Computed values

K2MgWO2(PO4)2(010) surface (P1, no. 1), on: cation by r²SCAN → NH3 adsorption energy at a metal or metalloid cation site -1.73 eV